First-principles data

Calculations on cubic AgCaLaMg (F4̄3m, no. 216) with GGA-PBEsol yield a lowest optical phonon at the zone centre (negative if imaginary) of 70.34 cm⁻¹, an electron-phonon coupling constant λ of 0.256 and an electrons' mean free path at 300 K of 7.189 nm.